DFT results

orthorhombic O4PdPr2 (Cmce, orthorhombic)
functional: r²SCANh
conventional cell volume (Z = 4): 411.9 Å³

monoclinic Li2Na2S7SeV4 (Cm, monoclinic)
functional: DFT-r2SCAN
cell volume V: 502.3 Å³
number of formula units Z: 2

L12 Al3Zr
functional: PET-OMat-S (machine-learned potential)
cell volume V (Z = 1): 69.37 Å³
volume per atom: 17.34 Å³

C10H18Cl4N4O2W (C2/c)
functional: r²SCAN+rVV10
unit-cell volume: 1728 Å³
number of formula units Z: 4